First-principles data

manganese ditelluride (MnTe2) (#164) / LDA (VWN) / net moment per formula unit: 3.06 μB
tetragonal FeTe (P4/nmm) / vdW-DF-cx / net moment per formula unit: 2.07 μB
Ca2La4Bi3 (I4/mmm) / DFT (r2SCAN) / net moment per formula unit: 0.00 μB
neodymium antimonide (NdSb) (#225) / r2SCAN+rVV10 (remark: 4f moments left out) / net moment per formula unit: 0.00 μB